First-principles data

At the PET-MAD-S 1.6 (machine-learned potential) level, Ta₂MoGa (P4/mmm, #123) shows a C44 of 61.55 GPa, a Voigt-Reuss-Hill Poisson ratio ν_VRH of 0.327, a longitudinal sound velocity vl (polycrystalline) of 4.358 km/s, a vt (polycrystal) of 2.210 km/s and a Debye temperature from elastic wave velocities of 289.8 K.
According to r2SCAN+rVV10, the TiW(100) (Fd-3m) [bcc (100)]/Si₂N₂O(110) (Cmc2₁) interface (remark: this method failed a lab check: work of separation) has a work per unit area to separate the interface into two free surfaces of 2.70 J/m^2.